Calculated properties

DFT-PBEsol gives BiAlTe2 [C2/c, #15] a N(E) within ~0.4 eV of EF of 0.309 states/eV per atom and a highest Γ-point phonon frequency of the simulation cell of 298.7 cm⁻¹. DFT (r2SCAN) gives Zn3Mg2S4Se [R3m, #160] a softest optical mode frequency at q = 0 (negative if unstable) of 36.90 cm⁻¹. r²SCAN+rVV10 gives BiTm2K3Se6 [C2/m, #12] a nearest-neighbour bond length d(Tm–Se) of 2.84 angstrom, a nearest-neighbour bond length d(Bi–Se) of 2.94 angstrom and a nearest-neighbour bond length d(K–Se) of 3.21 angstrom. DFT (r2SCAN) predicts that Al3Cm3Si3O12N2 [C2, #5] has a hole eff. mass (5° from [10−1]) of 2.1 mₑ, a hole effective mass along [010] of 3.0 mₑ and a hole eff. mass (25° from ab-plane normal) of 12 mₑ. GFN1-xTB (tight binding) predicts that ordered AlP0.8Sb0.2 [Imm2, #44] has a softest optical mode frequency at q = 0 (negative if unstable) of 39.83 cm⁻¹. DFT (r2SCAN) predicts that WTl6O12 [R-3, #148] has a mh* (ab plane) of 5.8 mₑ and a hole mass parallel to the c-axis of 7.6 mₑ. hybrid DFT (HSE06) gives V4Ni2O9 [Cc, #9] a maximum magnitude of the atomic-sphere moment μ(Ni) of 1.68 μB, a maximum magnitude of the atomic-sphere moment μ(V) of 1.46 μB and a maximum magnitude of the atomic-sphere moment μ(O) of 0.10 μB. r²SCAN+rVV10 gives Th2H2TeS2 [R-3m] a me* of 2.50 mₑ.